Simulation summary

Compound  Symmetry  System  Method  Result
CaAl2Se4  Cccm  holes  r2SCAN + spin-orbit coupling  Seebeck coefficient S at T = 900 K and doping concentration 1e+18 cm⁻³ 734 μV/K; Seebeck coefficient S at T = 900 K and doping concentration 1e+19 cm⁻³ 535 μV/K; Seebeck coefficient S at T = 900 K and doping concentration 1e+20 cm⁻³ 338 μV/K; Seebeck coefficient S at T = 900 K and doping concentration 1e+21 cm⁻³ 152 μV/K
CH4LaNaO7P2  P21/c, monoclinic  -  r2SCAN+rVV10  La quadrupolar coupling constant CQ (absolute value) 41.6 MHz; La NQR frequency ν_NQR (highest line) 8.89 MHz; zz component of the C electric-field-gradient tensor in its principal axis system 0.14 ×10²¹ V/m²; quadrupole asymmetry parameter for carbon 0.43